{"formula": "monolayer MoSe2 on NbC(100)", "xc": "r²SCAN+rVV10 with HSE06 band edges", "remark": "this method failed a lab check: a barrier's change between two contacts, against spectra", "n-SBH [eV]": 0.307, "p-SBH [eV]": 1.50}
{"formula": "B2 PrMg(110)/orthorhombic Y4C5(010) junction, coincidence cell 3", "xc": "r²SCAN+rVV10", "work of separation W_sep [J/m2]": 2.37, "shortest interatomic distance across the interface [Å]": 2.16, "Φ(PrMg) − Φ(Y4C5) [eV]": 0.477}
{"formula": "YNpAs2", "sg": "P4/mmm", "xc": "r2SCAN meta-GGA", "optical absorption per unit volume of a small spherical particle in water between 400 and 700 nm [μm²/μm³]": 12, "optical absorption per unit volume of a small spherical particle in water between 700 and 1350 nm [μm²/μm³]": 7.1}
{"formula": "TaGaBa2O6", "sg": "No. 225", "xc": "MACE-MPA-0+D3(BJ) (machine-learned potential)", "minimum optical phonon frequency ω_min at the Γ point (imaginary modes negative) [cm-1]": 128.8}
{"formula": "glassy Se63As15Ge12Te10", "xc": "r²SCAN+rVV10", "remark": "a learned potential made the glass", "material density [g/cc]": 4.39}
{"formula": "AlSCl", "case": "neutral S vacancy defect (VS) in a sheet, 36-atom cell", "xc": "HSE06 hybrid DFT", "remark": "doubtful", "E_vac − E_VBM [eV]": 8.28}
{"formula": "HgGeN2", "sg": "No. 33", "xc": "Boltzmann equation in r²SCAN", "fractional contribution of intermode tunnelling to κph at room temperature from the phonon Boltzmann equation in r2SCAN [%]": 3.03, "max/min LTC anisotropy at room temperature (DFT-r2SCAN + BTE)": 1.11, "smallest principal value of the lattice thermal conductivity tensor at room temperature from the Boltzmann transport equation with r²SCAN [W m-1 K-1]": 4.09, "mean fractional phonon linewidth at room temperature from r²SCAN Boltzmann transport calculations [%]": 1.29, "average lattice thermal conductivity at room temperature from the Boltzmann transport equation with r2SCAN [W m-1 K-1]": 4.38}
{"formula": "AlIn3O4", "sg": "Amm2", "xc": "SevenNet-l3i5 (machine-learned potential)", "Hill-averaged shear modulus GH [GPa]": 19.20, "VRH Young's modulus [GPa]": 52.72, "ω_max(Γ) of the simulation cell [cm-1]": 605.4, "InO–AlO mixing energy (I4/mmm endmembers as reference) [meV/atom]": -54.03, "Poisson's ratio (Voigt–Reuss–Hill average)": 0.373, "longitudinal wave velocity of the polycrystalline aggregate [km/s]": 4.314}
{"formula": "Bi2Pd6P", "sg": "No. 225", "xc": "r2SCAN meta-GGA", "interband part of Im ε(ω) at a photon energy of 0.5 eV": 58, "interband part of Im ε(ω) at a photon energy of 0.75 eV": 64, "interband part of Im ε(ω) at a photon energy of 1 eV": 47, "interband part of Im ε(ω) at a photon energy of 1.25 eV": 39, "interband part of Im ε(ω) at a photon energy of 1.5 eV": 27, "interband part of Im ε(ω) at a photon energy of 2 eV": 24}
{"formula": "PdSrTe", "sg": "No. 109", "case": "(110) surface, 14.1 Å film", "xc": "DFT (PBEsol)", "surface electron affinity χ [eV]": 3.33}
{"formula": "4H-silicon carbide", "case": "complex formed by the C self-interstitial and substitutional Cl on the C site (C(i)–Cl(C))", "xc": "HSE06 hybrid DFT", "remark": "Cl_C–C_i(-1) has rearranged away from the named sites", "pairing energy (positive if bound) for n-type limit, EF = Ec [eV]": 2.89}
{"formula": "Zr2Co12B7", "sg": "P-6", "xc": "r2SCAN meta-GGA", "avg. Bader charge (Zr) [e]": 1.82, "avg. Bader charge (Co) [e]": -0.03, "avg. Bader charge (B) [e]": -0.47}